With r2SCAN+rVV10, we obtain for C13H9BrN4 (space group Cc) a nearest-neighbour C–H distance of 1.08 Å, a nearest-neighbour N–N distance of 1.30 Å, a nearest-neighbour C–N distance of 1.33 Å, a nearest-neighbour C–C distance of 1.38 Å and a nearest-neighbour C–Br distance of 1.90 Å.
Calculations on PtWZr2 (space group P4/mmm) with r2SCAN meta-GGA yield a nearest-neighbour Zr–W distance of 2.87 Å and a nearest-neighbour Zr–Pt distance of 2.91 Å.
Calculations on C9H15GdO12 (space group Cc) with r2SCAN+rVV10 yield a nearest-neighbour H–O distance of 0.97 Å, a nearest-neighbour H–C distance of 1.08 Å, a nearest-neighbour C–O distance of 1.25 Å, a nearest-neighbour C–C distance of 1.39 Å and a nearest-neighbour Gd–O distance of 2.36 Å.
Calculations on argyrodite Cu8S6Si with r2SCAN meta-GGA yield a nearest-neighbour Si–S distance of 2.10 Å and a nearest-neighbour Cu–S distance of 2.22 Å.
Calculations on BaBiNpO2 (space group P1) with r2SCAN+rVV10 yield a nearest-neighbour Np–O distance of 2.15 Å, a nearest-neighbour Ba–O distance of 2.64 Å and a nearest-neighbour Bi–Bi distance of 3.02 Å.
Calculations on Ag4Al2Mg (space group I4/mmm) with r2SCAN meta-GGA yield a nearest-neighbour Ag–Al distance of 2.74 Å and a nearest-neighbour Mg–Ag distance of 2.74 Å.
Calculations on Br5IrRa5 (space group C2/m) with r2SCAN+rVV10 yield a nearest-neighbour Ra–Ir distance of 2.96 Å and a nearest-neighbour Ra–Br distance of 3.36 Å.
Calculations on ZrHTeCl (space group R3m) with r2SCAN+rVV10 yield a nearest-neighbour Zr–H distance of 2.10 Å, a nearest-neighbour Zr–Cl distance of 2.71 Å and a nearest-neighbour H–Te distance of 2.88 Å.
With r2SCAN meta-GGA, we obtain for CoTi2Zr (space group Pnma) a nearest-neighbour Ti–Co distance of 2.39 Å and a nearest-neighbour Zr–Co distance of 2.60 Å.
Calculations on AgNiO8Tc2 (space group C2/m) with r2SCAN+U yield a nearest-neighbour Tc–O distance of 1.72 Å, a nearest-neighbour Ni–O distance of 2.00 Å and a nearest-neighbour Ag–O distance of 2.29 Å.
With r2SCAN meta-GGA, we obtain for Pt3Rh4 (space group Imm2) a nearest-neighbour Rh–Rh distance of 2.63 Å, a nearest-neighbour Rh–Pt distance of 2.70 Å and a nearest-neighbour Pt–Pt distance of 2.73 Å.
With r2SCAN+rVV10, we obtain for C14H8Cl2N2O4 (space group P-1) a nearest-neighbour H–O distance of 1.03 Å, a nearest-neighbour C–H distance of 1.08 Å, a nearest-neighbour C–O distance of 1.22 Å, a nearest-neighbour C–N distance of 1.31 Å, a nearest-neighbour C–C distance of 1.36 Å and a nearest-neighbour C–Cl distance of 1.71 Å.
With r2SCAN+rVV10, we obtain for Na2SrBr2Cl2 (space group C2/m) a nearest-neighbour Na–Cl distance of 2.74 Å, a nearest-neighbour Na–Br distance of 2.82 Å and a nearest-neighbour Sr–Cl distance of 2.93 Å.
Calculations on Ta6WRu5 (space group Immm) with r2SCAN meta-GGA yield a nearest-neighbour Ta–Ru distance of 2.68 Å and a nearest-neighbour Ta–W distance of 2.72 Å.
Calculations on NaCdInF6 (space group P42nm) with r2SCAN meta-GGA yield a nearest-neighbour In–F distance of 2.08 Å, a nearest-neighbour Cd–F distance of 2.21 Å and a nearest-neighbour Na–F distance of 2.24 Å.
Calculations on CuHf4S8 (space group F-43m) with r2SCAN meta-GGA yield a nearest-neighbour Cu–S distance of 2.29 Å and a nearest-neighbour Hf–S distance of 2.53 Å.
With r2SCAN meta-GGA, we obtain for NbRh4Zr5 (space group P4/mmm) a nearest-neighbour Zr–Rh distance of 2.80 Å and a nearest-neighbour Zr–Nb distance of 2.94 Å.
With r2SCAN meta-GGA, we obtain for Ca2NiCuP2 (space group P-6m2) a nearest-neighbour Cu–P distance of 2.25 Å, a nearest-neighbour Ni–P distance of 2.25 Å and a nearest-neighbour Ca–Ni distance of 3.01 Å.
With r2SCAN meta-GGA, we obtain for CuGa4Ir2Sr (space group R-3m) a nearest-neighbour Ir–Ga distance of 2.53 Å, a nearest-neighbour Cu–Ga distance of 2.56 Å and a nearest-neighbour Sr–Ga distance of 3.20 Å.
Calculations on Ho6Zn23 (space group Fm-3m) with r2SCAN meta-GGA yield a nearest-neighbour Zn–Zn distance of 2.55 Å and a nearest-neighbour Ho–Zn distance of 3.04 Å.
With r2SCAN+rVV10, we obtain for C2H6O6P2Pu (space group P2_1/c) a nearest-neighbour H–C distance of 1.09 Å, a nearest-neighbour P–O distance of 1.53 Å and a nearest-neighbour Pu–O distance of 2.20 Å.
With r2SCAN meta-GGA, we obtain for Am3CmV4O16 (space group C222) a nearest-neighbour V–O distance of 1.71 Å, a nearest-neighbour Am–O distance of 2.39 Å and a Cm–O nearest-neighbor distance of 2.39 Å.
Calculations on SrVMnP2 (space group I-4m2) with r2SCAN meta-GGA yield a nearest-neighbour Mn–P distance of 2.41 Å, a nearest-neighbour V–P distance of 2.41 Å and a nearest-neighbour Sr–P distance of 3.27 Å.
With r2SCAN+rVV10, we obtain for AgBiMg (space group R3m) a nearest-neighbour Mg–Ag distance of 2.84 Å, a nearest-neighbour Ag–Bi distance of 2.90 Å and a nearest-neighbour Mg–Bi distance of 2.94 Å.
Calculations on GeInSr2 (space group Amm2) with r2SCAN meta-GGA yield a nearest-neighbour In–Ge distance of 2.81 Å, a nearest-neighbour Sr–Ge distance of 3.38 Å and a nearest-neighbour Sr–In distance of 3.41 Å.
With r2SCAN meta-GGA, we obtain for RhNbO4 (space group P2/c) a nearest-neighbour Nb–O distance of 1.93 Å and a nearest-neighbour Rh–O distance of 2.01 Å.
Calculations on BaPdSr (space group F-43m) with r2SCAN meta-GGA yield a nearest-neighbour Ba–Pd distance of 3.31 Å and a nearest-neighbour Sr–Pd distance of 3.31 Å.
With r2SCAN+U, we obtain for F6MgNiPd (space group P4_2nm) a nearest-neighbour Mg–F distance of 1.99 Å, a nearest-neighbour Ni–F distance of 2.01 Å and a nearest-neighbour Pd–F distance of 2.15 Å.
Calculations on La2Ag2SnSi (space group P3m1) with r2SCAN meta-GGA yield a nearest-neighbour Ag–Si distance of 2.71 Å, a nearest-neighbour Ag–Sn distance of 2.72 Å, a nearest-neighbour La–Si distance of 3.19 Å and a nearest-neighbour La–Ag distance of 3.27 Å.
Calculations on PuTe6Tl3U2 (space group C2/m) with r2SCAN+rVV10 yield a nearest-neighbour U–Te distance of 3.15 Å, a nearest-neighbour Pu–Te distance of 3.16 Å and a nearest-neighbour Tl–Te distance of 3.44 Å.
Calculations on CdMg3Se4 (space group P-43m) with r2SCAN+rVV10 yield a nearest-neighbour Mg–Se distance of 2.57 Å and a nearest-neighbour Cd–Se distance of 2.64 Å.
Calculations on VW2B4 (space group Immm) with r2SCAN meta-GGA yield a nearest-neighbour B–B distance of 1.72 Å, a nearest-neighbour W–B distance of 2.29 Å and a nearest-neighbour V–B distance of 2.34 Å.